Simulation summary

| Compound | Space group | Theory | Remark | Result |
|---|---|---|---|---|
| Ba2HfTiO6 | Fm-3m | DFT-r2SCAN | doubtful: the cells may differ in a second way, such as a distortion that only some of them made, so their differences needn't come from the stated change | unit cell volume 544.2 Å³; number of formula units Z 4; volume per atom 13.61 Å³ |
| LaY3Co2In2 | Cm | PET-OMat-S (machine-learned potential) | - | unit cell volume 397.2 Å³; number of formula units Z 2 |
| In2Ga2P3As | Fmm2 | DFT-r2SCAN | - | unit cell volume 752.6 Å³; number of formula units Z 4 |
| YMg4Ir | Pmma | DFT-r2SCAN | - | unit cell volume 265.3 Å³; number of formula units Z 2 |
| MnO2 | Pbca | r2SCAN+U | - | unit cell volume 231.1 Å³; number of atoms in the cell 24 |
| SnZnSi2O6 | C2/c | CHGNet 0.3.0 (machine-learned potential) | - | unit cell volume (Z = 4) 566.5 Å³; volume per atom 14.16 Å³ |
| Zn4S3Se | P3m1 | PET-OMat-S+D3(BJ) (machine-learned potential) | - | unit cell volume 162.1 Å³; number of formula units Z 1; volume per atom 20.26 Å³ |
| Sr3(AsO4)2 | R-3m | DFT-r2SCAN | - | unit cell volume (hexagonal axes, Z = 3) 542.5 Å³ |
| AgSO4 | P-1 | DFT-r2SCAN | - | unit cell volume (12 atoms) 164.0 Å³ |
| SrYPt2 | Pmn2_1 | DFT-r2SCAN | - | unit cell volume 193.8 Å³; number of atoms in the cell 8 |
| Si5C2Ge2Sn | R3m | PET-MAD-S 1.6 (machine-learned potential) | - | unit cell volume (hexagonal axes) 519.8 Å³; number of formula units Z 3 |
| Sn2PtS3Se3 | Cm | rVV10 | - | unit cell volume (18 atoms) 426.3 Å³; volume per atom 23.68 Å³ |
| In2GaAs3 | Imm2 | DFT-PBE | - | unit cell volume (Z = 2) 330.1 Å³ |
| Li4BeTeI4 | P3m1 | DFT-r2SCAN | - | unit cell volume (10 atoms) 260.8 Å³; volume per atom 26.08 Å³ |
| ZrReSn2S8 | C2/m | DFT (LDA) | - | unit cell volume (Z = 2) 522.0 Å³ |
| Mg2NiPdO6 | R3 | MACE-MPA-0 (machine-learned potential) | - | unit cell volume (hexagonal axes) 310.4 Å³; number of formula units Z 3 |
| W2ZrS5Te | Cm | r2SCAN+D3(BJ) | - | unit cell volume 378.4 Å³; number of formula units Z 2 |
| LiMgGa2Ge2 | P3m1 | PET-OMat-S (machine-learned potential) | - | unit cell volume (6 atoms) 112.8 Å³ |
| GaO | Imm2 | DFT-r2SCAN | - | unit cell volume (8 atoms) 123.2 Å³ |
| SrHgSn | P6_3mc | DFT-PBEsol | - | unit cell volume (6 atoms) 167.6 Å³ |
| Ti3SnC | Pm-3m | DFT-r2SCAN | - | unit cell volume (5 atoms) 75.90 Å³ |
| CsGaS2-mC16 | C2/c | PBE+D4 | - | unit cell volume 502.1 Å³; number of atoms in the cell 16 |
| Ga4AlAs2Sb3 | Imm2 | DFT-PBEsol | - | unit cell volume 523.8 Å³; number of atoms in the cell 20 |
| In4As3S | I-42m | r2SCAN+rVV10 | - | unit cell volume 458.1 Å³; number of formula units Z 2 |
| ThPb2 | P4/nmm | DFT-r2SCAN | - | unit cell volume 187.4 Å³; number of formula units Z 2 |
| CaNi(OH)6 | R3 | r2SCAN+rVV10 | - | unit cell volume (hexagonal axes) 345.2 Å³; number of atoms in the cell 42 |
| La2Ni15Ag2 | R-3m | DFT-r2SCAN | - | unit cell volume (hexagonal axes, Z = 3) 762.7 Å³; volume per atom 13.38 Å³ |
| Ruddlesden–Popper Nd2Ti2O5S2 | - | r2SCAN+rVV10 | - | unit cell volume 342.1 Å³; number of formula units Z 2 |
| Cu2MgSiTe4 | I-42m | r2SCAN+rVV10 | - | unit cell volume (Z = 2) 438.2 Å³ |
| WSe3 | P6/mmm | PET-MAD-S 1.6 (machine-learned potential) | - | unit cell volume (12 atoms) 375.2 Å³; volume per atom 31.27 Å³ |
| Hf3Ge2 | P4/mbm | PET-OMAD-S (machine-learned potential) | - | unit cell volume (Z = 2) 183.7 Å³ |
| Rb2AgHoF6 | I4/m | SevenNet-0 (machine-learned potential) | - | unit cell volume (20 atoms) 389.0 Å³ |